Computed values

formula; space group; method; result
hurlbutite (CaBe2(PO4)2); -; r2SCAN; "Ca-site V_zz 2.33 ×10²¹ V/m²; (V_xx − V_yy)/V_zz at the Ca site 0.77; magnitude of e²qQ/h at the Ca site 2.30 MHz; highest Ca NQR frequency 0.462 MHz"
Rb2SiP4O13; P-1, triclinic; r2SCAN; "Si-site V_zz 0.80 ×10²¹ V/m²; (V_xx − V_yy)/V_zz at the Si site 0.63"
Ag2CuBrCl2; Cmc21, orthorhombic; r2SCAN+rVV10; "Ag-site V_zz -4.35 ×10²¹ V/m²; (V_xx − V_yy)/V_zz at the Ag site 0.34; Cu-site V_zz 8.57 ×10²¹ V/m²; (V_xx − V_yy)/V_zz at the Cu site 0.23; magnitude of e²qQ/h at the Cu site 45.6 MHz; highest Cu NQR frequency 23.0 MHz"
C8H20Br2N2; P21/c, monoclinic; r2SCAN+rVV10; "N-site V_zz -0.66 ×10²¹ V/m²; (V_xx − V_yy)/V_zz at the N site 0.37; magnitude of e²qQ/h at the N site 0.326 MHz; highest N NQR frequency 0.274 MHz; Br-site V_zz -1.48 ×10²¹ V/m²; (V_xx − V_yy)/V_zz at the Br site 0.49"
Sn2OF2; C2/m; r2SCAN+rVV10; "O-site V_zz -7.99 ×10²¹ V/m²; (V_xx − V_yy)/V_zz at the O site 0.04; magnitude of e²qQ/h at the O site 4.94 MHz; highest O NQR frequency 1.48 MHz; F-site V_zz 7.31 ×10²¹ V/m²; (V_xx − V_yy)/V_zz at the F site 0.38"
FrEuSb; P4/nmm, tetragonal; r2SCAN+rVV10; "Sb-site V_zz 5.02 ×10²¹ V/m²; (V_xx − V_yy)/V_zz at the Sb site 0.00; magnitude of e²qQ/h at the Sb site 65.9 MHz; highest Sb NQR frequency 19.8 MHz"
TiAs2; Pnma; r2SCAN; "Ti-site V_zz -1.85 ×10²¹ V/m²; (V_xx − V_yy)/V_zz at the Ti site 0.29; magnitude of e²qQ/h at the Ti site 11.0 MHz; highest Ti NQR frequency 2.34 MHz"
KNaAg2Se2; P-3m1; r2SCAN+rVV10; "K-site V_zz -0.159 ×10²¹ V/m²; (V_xx − V_yy)/V_zz at the K site 0.00; magnitude of e²qQ/h at the K site 0.231 MHz; highest K NQR frequency 0.116 MHz; Na-site V_zz 0.26 ×10²¹ V/m²; (V_xx − V_yy)/V_zz at the Na site 0.00"
W2NiIr; Pmm2; r2SCAN; "Ni-site V_zz 0.80 ×10²¹ V/m²; (V_xx − V_yy)/V_zz at the Ni site 0.66; magnitude of e²qQ/h at the Ni site 3.14 MHz; highest Ni NQR frequency 1.68 MHz"
NaHgScBr6; P-31c, trigonal; r2SCAN+rVV10; "Na-site V_zz -0.059 ×10²¹ V/m²; (V_xx − V_yy)/V_zz at the Na site 0.00; magnitude of e²qQ/h at the Na site 0.148 MHz; highest Na NQR frequency 0.074 MHz; Sc-site V_zz -0.23 ×10²¹ V/m²; (V_xx − V_yy)/V_zz at the Sc site 0.00"
YCu5Al; Pnma, orthorhombic; r2SCAN; "Y-site V_zz 1.18 ×10²¹ V/m²; (V_xx − V_yy)/V_zz at the Y site 0.18; Al-site V_zz -1.13 ×10²¹ V/m²; (V_xx − V_yy)/V_zz at the Al site 0.69; magnitude of e²qQ/h at the Al site 4.01 MHz; highest Al NQR frequency 1.12 MHz"
ZrCoP; P63/mmc, hexagonal; r2SCAN; "Zr-site V_zz -0.34 ×10²¹ V/m²; (V_xx − V_yy)/V_zz at the Zr site 0.00; magnitude of e²qQ/h at the Zr site 1.46 MHz; highest Zr NQR frequency 0.438 MHz; Co-site V_zz 2.62 ×10²¹ V/m²; (V_xx − V_yy)/V_zz at the Co site 0.00"
thiospinel CuFeRh4S8; -; r2SCAN; "Cu-site V_zz -0.114 ×10²¹ V/m²; (V_xx − V_yy)/V_zz at the Cu site 0.00; magnitude of e²qQ/h at the Cu site 0.607 MHz; highest Cu NQR frequency 0.303 MHz; Fe-site V_zz -0.112 ×10²¹ V/m²; (V_xx − V_yy)/V_zz at the Fe site 0.00"
NbPd2Zn; P4/mmm; r2SCAN; "Nb-site V_zz -0.93 ×10²¹ V/m²; (V_xx − V_yy)/V_zz at the Nb site 0.00; magnitude of e²qQ/h at the Nb site 7.20 MHz; highest Nb NQR frequency 1.20 MHz; Pd-site V_zz 0.55 ×10²¹ V/m²; (V_xx − V_yy)/V_zz at the Pd site 0.00"
AgSnSeF; P4/nmm, tetragonal; r2SCAN; "F-site V_zz 0.032 ×10²¹ V/m²; (V_xx − V_yy)/V_zz at the F site 0.00"
NASICON-type PbTi4(PO4)6; -; r2SCAN; "Pb-site V_zz -25.1 ×10²¹ V/m²; (V_xx − V_yy)/V_zz at the Pb site 0.00; P-site V_zz 0.96 ×10²¹ V/m²; (V_xx − V_yy)/V_zz at the P site 0.33"
YSc5Ni4; P4/mmm, tetragonal; r2SCAN; "Y-site V_zz -10.8 ×10²¹ V/m²; (V_xx − V_yy)/V_zz at the Y site 0.00"
Cs2CaH2F2; I4/mmm, tetragonal; r2SCAN; "Cs-site V_zz 0.24 ×10²¹ V/m²; (V_xx − V_yy)/V_zz at the Cs site 0.00; magnitude of e²qQ/h at the Cs site 0.020 MHz; highest Cs NQR frequency 0.004 MHz; Ca-site V_zz 0.80 ×10²¹ V/m²; (V_xx − V_yy)/V_zz at the Ca site 0.00"
VNi15Cu4; P4/mmm, tetragonal; r2SCAN; "V-site V_zz -0.18 ×10²¹ V/m²; (V_xx − V_yy)/V_zz at the V site 0.00; magnitude of e²qQ/h at the V site 0.226 MHz; highest V NQR frequency 0.048 MHz"
phenakite-type dilithium tetrafluoroberyllate; -; r2SCAN; "Be-site V_zz 0.041 ×10²¹ V/m²; (V_xx − V_yy)/V_zz at the Be site 0.96; magnitude of e²qQ/h at the Be site 0.052 MHz; highest Be NQR frequency 0.030 MHz"
Y4MgRh3O12; P-1, triclinic; r2SCAN; "Mg-site V_zz 0.58 ×10²¹ V/m²; (V_xx − V_yy)/V_zz at the Mg site 0.25; magnitude of e²qQ/h at the Mg site 2.81 MHz; highest Mg NQR frequency 0.832 MHz"
dichromium boride; C2/m, monoclinic; r2SCAN; "B-site V_zz 0.08 ×10²¹ V/m²; (V_xx − V_yy)/V_zz at the B site 0.70; magnitude of e²qQ/h at the B site 0.076 MHz; highest B NQR frequency 0.041 MHz"
Sr4Ga3Sn; Pmm2; r2SCAN; "Sn-site V_zz -7.77 ×10²¹ V/m²; (V_xx − V_yy)/V_zz at the Sn site 0.69"
Cu2Mg(PO4)2; C2, monoclinic; r2SCAN+U; "Mg-site V_zz -2.71 ×10²¹ V/m²; (V_xx − V_yy)/V_zz at the Mg site 0.23; magnitude of e²qQ/h at the Mg site 13.0 MHz; highest Mg NQR frequency 3.87 MHz"